Simulation summary

hybrid DFT (HSE06) predicts that the H_i-V_Se associate in sphalerite ZnSe has a transition level above valence band (+1/-1) of 2.02 eV and a transition level below conduction band (+1/-1) of 0.39 eV.
hybrid DFT (HSE06) gives v_O in zircon-type ScVO4 (remark: further charges may be stable) a transition level above valence band (+1/0) of 3.66 eV and a transition level below conduction band (+1/0) of 0.59 eV.
hybrid DFT (HSE06) gives Cr_Li in orthorhombic Rb2Li14Pb3O14 in Immm (Wyckoff 8l, x/a = 0, y/b = 0.35, z/c = 0.27) (remark: further charges may be stable) a transition level above valence band (+4/+3) of 0.04 eV, a transition level below conduction band (+4/+3) of 3.39 eV, a transition level above valence band (+3/+2) of 2.15 eV, a transition level below conduction band (+3/+2) of 1.28 eV, a transition level above valence band (+2/0) of 2.78 eV and a transition level below conduction band (+2/0) of 0.64 eV.
PBE0 predicts that the N_O-F_O associate in tetragonal HfSiO4 in I41/amd (remark: F_O–N_O(+5) may not be converged; the host may rearrange around F_O–N_O(+5)) has a transition level above valence band (+5/+3) of 0.86 eV.
DFT (r2SCAN) predicts that F on O's site next to N on O's site in rutile GeO2 in P42/mnm has a transition level above valence band (+1/0) of 0.87 eV.
hybrid DFT (HSE06) predicts that Fe_Ta in monoclinic SrGaTaO5 in C2/c has a transition level above valence band (+1/0) of 0.64 eV, a transition level below conduction band (+1/0) of 4.58 eV, a transition level above valence band (0/-1) of 1.43 eV, a transition level below conduction band (0/-1) of 3.79 eV, a transition level above valence band (-1/-2) of 1.79 eV and a transition level below conduction band (-1/-2) of 3.44 eV.
DFT (r2SCAN) gives the S_As-Cu_Ga associate in zinc-blende GaAs in F-43m a transition level above valence band (0/-1) of 0.18 eV.
r²SCAN with HSE06 band edges predicts that O vacancy in La3Ga5SnO14 in P321 (site 6g at 0.08 0.23 0.76) (remark: further charges may be stable; By its imaginary polar vibration the perfect crystal would distort at 0 K, and these numbers are for the undistorted form) has a transition level above valence band (+2/0) of 3.00 eV and a transition level below conduction band (+2/0) of 2.17 eV.